First-principles data

[SCAN+rVV10] W2CrMn (space group Fm-3m): volume of the conventional unit cell = 211.5 Å³, number of atoms in the cell = 16